First-principles data

Crystal  Space group  observed  Theory  S_vib(50 K) [J/(mol K)]  S_vib(100 K) [J/(mol K)]  S_vib(200 K) [J/(mol K)]  S_vib(298 K) [J/(mol K)]  S_vib(600 K) [J/(mol K)]  S_vib(1000 K) [J/(mol K)]
3R-tungsten disulfide (WS2)  R3m, no. 160  WS2 (tungstenite, P63/mmc): standard entropy = 67.8 J/(mol K) (298.15 K)  r2SCAN+rVV10  4.8  16.5  43.8  66.9  114.6  151.8
Ba2 S3 Zn1  Pnma, no. 62  -  r2SCAN+rVV10  25.8  76.8  157.8  212.4  313.8  389.4
double perovskite Ba2MgTeO6  -  -  r2SCAN  13  54  142  214  367  490
As1 Cu3 S4  I-42m, no. 121  As1 Cu3 S4 (phase not stated): standard entropy = 278 J/(mol K) (298 K, EMF)  r2SCAN  28.0  83.2  180.0  250.4  383.2  483.2